Simulation summary

With r2SCAN meta-GGA, we obtain for tetragonal Mg$_2$AgGa$_7$ (P-4m2, #115) a L* of 86, an a* coordinate in CIELAB color space of -1, a b* value of -2 and a chroma in the CIE L*a*b* colour space of 2.

With DFT (PBEsol), we obtain for orthorhombic Mg$_2$Zn$_5$O$_7$ (Imm2, #44) a calculated VBM–CBM gap of 1.2 eV.

Calculations on ScPSe4 (C2/m) with r2SCAN+rVV10 yield a calculated lowest direct bandgap of 1.07 eV.

Calculations on Th6Mn23-type Y6Fe23 (Fm-3m) with r2SCAN meta-GGA (remark: metallic, and in good metals electrons carry most of the heat) yield a ratio of bulk to shear moduli (K/G) of 1.78, a longitudinal wave speed c$_L$ of 5.48 km s⁻¹, a shear wave velocity of 3.11 km s⁻¹, a v$_m$ of 3.45 km s⁻¹, a Debye temperature θ$_D$ of 414 K and a glass limit of κ$_{lat}$ of 1.1 W/m·K.